At the PBEsol+DMFT level, HfMoSe₂Te₂ in P3̄m1 shows an electronic heat capacity coefficient γ of 4.158 mJ/(mol K²).

According to PBEsol+DMFT, a (0001)-oriented film of Ni₃Rh₂ (thickness ≈ 10 Å, indexed as {111} in the underlying cubic cell) has an electronic heat capacity coefficient γ of 41.240 mJ/(mol K²).

According to PBEsol+DMFT, Mn₂NbTa in P4/mmm (keeping the HfNbMn₂ lattice) has an electronic heat capacity coefficient γ of 3.824 mJ/(mol K²).

At the PBEsol+DMFT level, CoNaP₂V in I4̄m2 shows an electronic heat capacity coefficient γ of 26.340 mJ/(mol K²).

At the PBEsol+DMFT level, BaO₆PtRu in P3̄1m shows an electronic heat capacity coefficient γ of 14.679 mJ/(mol K²).

According to PBEsol+DMFT, AuLa₂Ni₂ in Immm has an electronic heat capacity coefficient γ of 10.220 mJ/(mol K²).

At the PBEsol+DMFT level, Pd2PtNi5 in Cmmm shows an electronic heat capacity coefficient γ of 114.16 mJ/(mol K²).

At the PBEsol+DMFT level, CaNiP₂Pd in I4̄m2 (+2.4% [001] uniaxial strain) shows an electronic heat capacity coefficient γ of 6.345 mJ/(mol K²).

At the PBEsol+DMFT level, TaTiW4 in C2/m shows an electronic heat capacity coefficient γ of 9.498 mJ/(mol K²).

At the PBEsol+DMFT level, CoRh₃ in Pm3̄m shows an electronic heat capacity coefficient γ of 27.728 mJ/(mol K²).

At the PBEsol+DMFT level, Rh2Ni2AsP in P4mm shows an electronic heat capacity coefficient γ of 2.136 mJ/(mol K²).

At the PBEsol+DMFT level, Fe₂OsP₄Ru in Pm shows an electronic heat capacity coefficient γ of 12.768 mJ/(mol K²).

According to PBEsol+DMFT, 1T-PdSe₂ has an electronic heat capacity coefficient γ of 2.970 mJ/(mol K²).

According to PBEsol+DMFT, the (100) surface plane of CaCoGe₂Ni in I4̄m2 (4.0 Å thick film) has an electronic heat capacity coefficient γ of 13.090 mJ/(mol K²).

At the PBEsol+DMFT level, B₄CoFe₂Ni in Amm2 (biaxially strained by -1% in the (010) plane) shows an electronic heat capacity coefficient γ of 37.440 mJ/(mol K²).

At the PBEsol+DMFT level, Ni₂Si₂Sr in I4/mmm shows an electronic heat capacity coefficient γ of 7.595 mJ/(mol K²).